Computed values

Compound, Symmetry, System, Functional, Result
rhombohedral SrGeF, R3̄m, -, DFT-PBEsol, volume 20 Å³/atom
tungstenite (tungsten disulphide), P6₃/mmc, pair made of Nb substituting for W and C substituting for S, DFT-HSE06, transition level above valence band (-1/-2) 1.12 eV; transition level below conduction band (-1/-2) 0.39 eV
Co2FeSnO6, R3, at 300 K, r2SCAN+U, cubic forces at classical thermal displacements percent of harmonic 14; four phonon percent of heat carrying phonons scattering 3; tunnelling percent of conductivity 2
Ga3AlO6, P-1, Mo on Ga's site, the study of a defect in HSE06 (with r2SCAN's lattice and size correction), "defect's donor level by HSE06, below the conduction-band bottom 1.49 eV; defect's deepest level by HSE06, from the nearer band edge 1.92 eV"